First-principles data

Formula	Symmetry	Method	ΔE vs. P312 order [meV/atom]
SrRuTeO6	P-31m	N12	122.1